We ran r²SCAN with HSE06 band edges on a Co dopant on an Al site (CoAl) in La4Al2O9 (P2_1/c, #14) (4e (0.15, 0.19, 0.62)) and found that its transition level below conduction band (+2/+1) is 5.18 eV, its transition level above valence band (+1/0) is 1.84 eV, its transition level below conduction band (+1/0) is 3.87 eV, its transition level above valence band (0/-1) is 3.15 eV and its transition level below conduction band (0/-1) is 2.56 eV.
When a C dopant on an O site (CO) in parawollastonite (CaSiO3) (P2_1/c, #14) (4e (0.27, 0.12, 0.39)) is calculated with r²SCAN with HSE06 band edges, the transition level below conduction band (+4/+3) is 5.51 eV, the transition level above valence band (+1/0) is 2.66 eV, the transition level below conduction band (+1/0) is 4.04 eV, the transition level above valence band (0/-1) is 3.86 eV and the transition level below conduction band (0/-1) is 2.85 eV.